Calculated properties

r2SCAN meta-GGA run on Li6UHf2N6 [P-31m] finished: theoretical density = 7.61 g/cm³, signed distance to the hull of all other phases (positive above) = 36 meV per atom, E_coh per atom = 5.01 eV/atom
r2SCAN+rVV10 run on ordered Ga₀.₅Al₀.₅Sb [I-42d] finished: theoretical density = 4.90 g/cm³, signed distance to the hull of all other phases (positive above) = 3 meV per atom, E_coh per atom = 3.31 eV/atom